We ran DFT-r2SCAN on Hf2Fe in Fd-3m and found that its log moment slope with log volume is 1.94 and its hydrostatic bulk modulus is 122 GPa.